DFT results

Formula & Symmetry & Method & Result \\
\hline
Ta & Im-3m & r²SCAN & conventional cell volume 36.10 Å³; number of atoms in the cell 2 \\
MgCd2Zn2Se5 & R3m & PBEsol & conventional cell volume (hexagonal axes) 760.3 Å³; number of formula units Z 3 \\